First-principles data

crystal & space group & theory & result \\
\hline
cubic Li3Bi & Fm-3m & RPBE & unit cell volume (Z = 4) 320.6 Å³ \\
tetragonal NiAu3 & I4/mmm, #139 & DFT (PBEsol) & cell volume V (8 atoms) 123.2 Å³ \\
kotulskite (palladium monotelluride) & - & PET-MAD-S 1.6 (machine-learned potential) & cell volume V 87.60 Å³; number of formula units Z 2 \\
orthorhombic KLaTi2O6 & Amm2, #38 & vdW-DF-C09 & volume of the conventional unit cell (20 atoms) 236.9 Å³ \\